First-principles data

| Compound | Symmetry | Method | Remark | Result |
|---|---|---|---|---|
| hexagonal SrCaPd4In2 | P-6m2 | DFT-r2SCAN | - | unit cell volume 176.7 Å³; number of formula units Z 1; volume per atom 22.09 Å³ |
| trigonal BaLuO6I | P312 | PBEsol+D3(BJ) | - | unit cell volume (9 atoms) 146.8 Å³; volume per atom 16.31 Å³ |
| rhombohedral Ti5C3P2 | R-3m | DFT-r2SCAN | - | unit cell volume (hexagonal axes, 30 atoms) 362.7 Å³; volume per atom 12.09 Å³ |
| chalcopyrite silver aluminum disulfide | - | DFT (LDA) | - | unit cell volume (16 atoms) 321.0 Å³; volume per atom 20.06 Å³ |
| monoclinic Cd2OBrF | C2/m | DFT-r2SCAN | - | unit cell volume 368.2 Å³; number of formula units Z 4 |
| tetragonal Cu2TlSe2 | I4/mmm | DFT-r2SCAN | - | unit cell volume 212.9 Å³; number of formula units Z 2 |
| cubic MnCu3 | Pm-3m | DFT-r2SCAN | - | unit cell volume (4 atoms) 49.56 Å³ |
| monoclinic NiMn(PO4)2 | C2/m | DFT-r2SCAN | - | unit cell volume 245.0 Å³; number of atoms in the cell 24 |
| Fe3Ni3O8 | R-3m | DFT-PBEsol | doubtful | unit cell volume (hexagonal axes) 386.2 Å³; number of atoms in the cell 42 |
| cubic perovskite silver tantalate | - | DFT-r2SCAN | - | unit cell volume (Z = 1) 62.25 Å³ |
| Er3PrFe14Si6 | P6/mmm | DFT-PBE | - | unit cell volume 342.5 Å³; number of atoms in the cell 24 |
| BaLa2Se4 | I-42d | r²SCAN+rVV10 | - | unit cell volume 792.7 Å³; number of atoms in the cell 28 |